Simulation summary

Q: What does r²SCAN give for the thulium 3d core state in Chevrel-phase Mo$_6$S$_8$Tm (reference: thulium, in space group 194)?
A: The ΔBE is 2.13 eV, the initial-state term of the binding energy shift ΔE$_B$ is 1.40 eV and the final-state contribution to the CLS is 0.73 eV.